Within rev-vdW-DF2, Zn₃Y (space group No. 221) is found to have a unit cell volume (4 atoms) of 76.05 Å³.